DFT results

MACE-MPA-0 (machine-learned potential) gives SrCaCo2O4 (I4/mmm) a unit cell volume of 209.1 Å³ and a number of atoms in the cell of 16. r2SCANh predicts that Ti<sub>2</sub>O<sub>3</sub>F (#38) has a unit cell volume (Z = 2) of 131.0 Å³. MACE-MPA-0 (machine-learned potential) gives Cd<sub>3</sub>N<sub>2</sub> (#12) a unit cell volume (30 atoms) of 469.1 Å³. r2SCAN gives Li2CuVSe4 (P-42m) a volume of the unit cell (Z = 1) of 210.6 Å³ and a volume per atom of 26.33 Å³. r2SCAN+rVV10 gives LuCuTe<sub>2</sub> (#156) a unit cell volume (4 atoms) of 107.4 Å³. r2SCAN+rVV10 predicts that ScPbAsBr<sub>2</sub> (#187) has a unit cell volume (Z = 1) of 191.0 Å³. r2SCAN gives LiNpBe<sub>2</sub>H<sub>8</sub> (#164) a cell volume (Z = 1) of 115.7 Å³. PBE predicts that hcp Nb (#194) has a volume of the conventional unit cell of 37.24 Å³ and a number of atoms in the cell of 2. r2SCAN+rVV10 gives Ag<sub>2</sub>BeSnTe<sub>4</sub> (#82) a unit cell volume of 476.6 Å³, a number of atoms in the cell of 16 and a volume per atom of 29.79 Å³. r2SCANh gives YMoO3 (Pnma) a cell volume V (20 atoms) of 242.4 Å³. r2SCAN+rVV10 predicts that Pb2ThO4 (I4/mmm) has a cell volume (14 atoms) of 245.7 Å³. Stillinger-Weber (force field) predicts that Cd4ZnHgTe6 (P1) has a unit cell volume of 395.3 Å³ and a number of atoms in the cell of 12. r2SCAN predicts that Ra<sub>2</sub>CePtO<sub>6</sub> (#225) has a conventional cell volume (40 atoms) of 617.6 Å³. r2SCAN+rVV10 gives Rb<sub>2</sub>LiGaF<sub>6</sub> (#166) a unit cell volume (hexagonal axes) of 819.0 Å³ and a number of atoms in the cell of 60. PBEsol predicts that Zr3NbAl2C2 (P-3m1) has a unit cell volume (Z = 2) of 261.0 Å³. PBEsol gives NbO<sub>2</sub> (#60) a cell volume V (Z = 4) of 139.4 Å³. r2SCAN gives Ta3TiPt2Al6 (P3m1) a unit-cell volume of 184.9 Å³ and a number of formula units Z of 1. HSE06 gives Sc6CuAuAl4 (I4/mmm) a cell volume V of 457.0 Å³, a number of atoms in the cell of 24 and a volume per atom of 19.04 Å³. r2SCAN predicts that Sr<sub>2</sub>OsH<sub>6</sub> (#225) has a cell volume V (Z = 4) of 441.7 Å³. PET-OMat-S (machine-learned potential) gives Sc<sub>4</sub>FeCo<sub>3</sub> (#139) a conventional cell volume (16 atoms) of 242.4 Å³ and a volume per atom of 15.15 Å³. LDA predicts that SnCdS<sub>2</sub> (#166) has a unit cell volume (hexagonal axes, Z = 3) of 254.9 Å³ and a volume per atom of 21.24 Å³. r2SCAN predicts that Heusler MgNi<sub>2</sub>Sn has a unit cell volume (16 atoms) of 227.8 Å³. SCAN+rVV10 predicts that antifluorite Rb<sub>2</sub>O has a unit cell volume of 300.9 Å³, a number of atoms in the cell of 12 and a volume per atom of 25.07 Å³. r2SCAN predicts that CaGa<sub>2</sub>P<sub>2</sub>O<sub>7</sub> (#155) has a unit cell volume (hexagonal axes) of 529.9 Å³ and a number of formula units Z of 3.